First-principles data

## KCuZrSe3 (Cmcm)
HSE06 + spin-orbit coupling results
σ_aa/τ at zero doping and T = 600 K: 0.0023 ×10¹⁸ per Ω m s
σ_aa/τ at zero doping and T = 900 K: 0.086 ×10¹⁸ per Ω m s
undoped electrical conductivity over relaxation time along the c axis at 600 K: 0.00055 ×10¹⁸ per Ω m s
undoped electrical conductivity over relaxation time along the c axis at 900 K: 0.021 ×10¹⁸ per Ω m s

## Zr3ON (#148)
r2SCAN results
remark: metallic, and in good metals electrons carry most of the heat
electronic thermal conductivity LσT at room temperature (Wiedemann–Franz): 8.9 W m-1 K-1
Pugh's ratio B/G: 1.74
longitudinal sound velocity: 7.00 km s⁻¹
sound velocity v_T (shear mode): 3.99 km s⁻¹
average acoustic velocity: 4.44 km s⁻¹
T_D: 543 K
minimum lattice contribution to the thermal conductivity: 1.4 W m-1 K-1

## YAs on SiGe(110)
r2SCAN with HSE06 band edges results
remark: this method failed its lab check
Schottky barrier Φ_n: 0.62 eV
Schottky barrier Φ_p: 0.41 eV

## rhodium zinc boride Rh8Zn5B4 (#65)
r2SCAN results
ε_2^inter(0.5 eV): 48
ε_2^inter(0.75 eV): 30
ε_2^inter(1 eV): 24
ε_2^inter(1.25 eV): 22
ε_2^inter(1.5 eV): 21
ε_2^inter(2 eV): 18

## Mn-Al compound MnAl5 (#189), +1% biaxial strain parallel to (0001)
vdW-DF3-opt1 results
energy difference ΔE with respect to the unstrained lattice: 2.343 meV per atom
average in-plane normal stress (+ tensile, − compressive): 2.546 GPa

## Ti2Ta3 (C2/m)
SevenNet-0 (machine-learned potential) results
G_H: 12.90 GPa
Hill Young's modulus E_H: 37.64 GPa
ν_VRH: 0.459
polycrystalline longitudinal elastic wave velocity v_l: 3.793 km s⁻¹
aggregate shear-wave velocity V_S: 1.042 km s⁻¹
Debye temperature Θ_D from the average sound velocity: 135.4 K

## Sc-Ir-Al compound Sc4Ir3Al16 (#123)
r2SCAN results
lightness (L*): 79
CIELAB a*: 0.00
b*: 3
colour coordinate C* (CIELAB): 3

## BiH4Cl (#11)
r2SCAN+rVV10 results
electron mass parallel to the a-axis: 0.061 m0
conduction-band effective mass along b: 1.4 m0
effective electron mass along c*: 9.9 m0

## Cu2HgGeSeS3 (#8)
r2SCAN + spin-orbit coupling results
remark: The undoped crystal's own electrons and holes change the coefficient by 10 μV/K or more up to 10¹⁸ per cm³ at 300 K, up to 10¹⁹ at 600 K and up to 10²⁰ at 900 K, and the second set's often at heavier doping and lower temperature too. Those values, of which some even have their sign reversed, hang on the gap, and on giving electrons and holes the same relaxation time. r2SCAN usually makes a gap too narrow. HSE06 gives these bands a gap of 0.95 eV
intrinsic thermopower along the third most conductive direction at room temperature: -262 uV/K
intrinsic thermopower along the third most conductive direction at 600 K: -118 uV/K
intrinsic thermopower along the third most conductive direction at 900 K: -111 uV/K

## barium rhodium fluoride BaRhF5 (#15)
r2SCAN results
density: 4.39 g cm⁻³

## copper zinc indium sulfide Cu2ZnIn2S5 (#8), neutral vacant Cu site (Va_Cu), Wyckoff 2a, (x, y, z) = (0.2, 0, 0.2), Cu-rich chemical potentials
r2SCAN results
unrelaxed E_form: 0.47 eV

## yttrium platinum germanide YPt2Ge2 (#129)
rev-vdW-DF2 results
remark: doubtful: it relaxed to a cell whose proportions differ from the given one's by over 8%
V/N: 19 Å^3/atom

## 2H-tungsten diselenide, La substituting for W (La_W)
DD-RSH-CAM results
remark: further charges may be stable
ZPL (e⁻ capture at q = 0): 1.06 eV
lattice relaxation energy for electron capture by the 0 charge state: 0.11 eV
average phonon energy for electron capture in charge state 0: 19 meV
lower bound on the HR factor for electron capture at charge 0: 6.0
classical electron capture barrier for charge state 0: 1.98 eV
emission peak energy for radiative electron capture in charge state 0: 0.95 eV

## C32H40Cl4N2Pd (P-1)
r2SCAN+rVV10 results
m_h* at 10° from [1−11]: 25 m0

## monolayer MoSSe (S side down) on As(01-12)
r2SCAN+rVV10 with HSE06 band edges results
remark: this method failed a lab check: a barrier's change between two contacts, against spectra
Schottky barrier Φ_n: 0.288 eV
Schottky barrier Φ_p: 1.659 eV

## ferrous fluoride (#12)
r2SCAN+U results
mean net atomic charge of Fe from Bader analysis: 1.60 e
mean net atomic charge of F from Bader analysis: -0.80 e

## Na3ScSb2Te6 (#12)
r2SCAN+rVV10 results
effective mass of holes at 3° to the a-axis: 0.15 m0
m_h* along b: 0.59 m0
hole effective mass at 3° from the c* axis: 1.1 m0

## TlY3Te2 (Immm)
r2SCAN+rVV10 results
bulk elastic modulus: 62 GPa

## ZrCl2I2 (P2/c), Br substituting for Cl, 1 in 12
r2SCAN+D3(BJ) results
cell parameter a: 6.465 Å
cell length b: 8.882 Å
unit-cell parameter c: 6.260 Å
mean distance between the dopant and its 2 nearest neighbours: 2.731 Å
volumetric strain based on volume per atom: 0.641 %

## Mg-Al compound Mg4Al5 (#194)
r2SCAN results
average Bader volume per Mg atom: 9.3 Å³
average Bader volume per Al atom: 30.0 Å³

## Hf-Co-Pd compound Hf2CoPd (#12)
r2SCAN results
mean net atomic charge of Hf from Bader analysis: 1.50 e
mean net atomic charge of Co from Bader analysis: -1.56 e
mean net atomic charge of Pd from Bader analysis: -1.43 e

## ordered Ga0.125Al0.875N (#8), vacant Ga site (Va_Ga)
r2SCAN with HSE06 band edges results
ZPL (e⁻ capture at q = -2): 1.98 eV
lattice relaxation energy for electron capture by the -2 charge state: 0.63 eV
average phonon energy for electron capture in charge state -2: 80 meV
lower bound on the HR factor for electron capture at charge -2: 7.8
classical electron capture barrier for charge state -2: 0.73 eV
emission peak energy for radiative electron capture in charge state -2: 1.36 eV

## Ta2CSeS (#156)
r2SCAN+rVV10 results
computed band gap including spin-orbit coupling: 0.00 eV

## Ba2CaAgHf3TaO12 (#1)
r2SCAN results
V/N: 14 Å^3/atom

## palladium gallium fluoride PdGaF6 (#2)
r2SCAN results
rms vibrational amplitude of F in the a direction at 298 K: 0.106 Å
RMS atomic displacement (F, b axis, 298 K): 0.102 Å
r.m.s. amplitude of thermal vibration of F along the c-axis at T = 298 K: 0.109 Å

## sodium calcium chloride Na6CaCl8 (#225)
r2SCAN results
bulk elastic modulus: 22 GPa

## strontium copper ruthenium oxide SrCu3Ru4O12 (#204)
r2SCAN results
ε′(633 nm): 4.3
optical dielectric constant (imaginary part, 633 nm): 6.0

## Sc2Br2Cl (C2/m)
r2SCAN+rVV10 results
computed E_g: 0.7 eV

## SrZn2N2 (P-3m1)
HSE06 results
E_form: -0.3 eV per atom

## tungsten silicide W3Si2 (#127)
HSE06 results
V/N: 14 Å^3/atom

## cobalt gallium germanide Co5Ga4Ge (#123)
r2SCAN results
lightness (L*): 74
CIELAB a*: -1
colour coordinate C* (CIELAB): 4

## lutetium gold copper germanide Lu2AuCuGe2 (#156)
AM05 results
computed E_g: 0.0 eV